Compound	Symmetry	Functional	Result
VTi	P2_1/m	r²SCAN+rVV10	shear modulus G 40 GPa; Young's modulus 109 GPa
V2RuGa	Immm	DFT-r2SCAN	shear modulus G 87.0 GPa; Young's modulus 224 GPa; Poisson's ratio ν 0.28; density ρ 8.39 g cm⁻³; K 170 GPa; universal elastic anisotropy index 0.54
CoMn3P2	Pmc2_1	DFT-r2SCAN	shear modulus G 106 GPa; Young's modulus 263 GPa; Poisson's ratio ν 0.24; density ρ 6.70 g cm⁻³; K 165 GPa; universal elastic anisotropy index 0.11
BiSnP	C2/m	r²SCAN+rVV10	shear modulus G 17.1 GPa; Young's modulus 46.3 GPa; Poisson's ratio ν 0.35; density ρ 7.39 g cm⁻³; K 51.1 GPa; universal elastic anisotropy index 4.9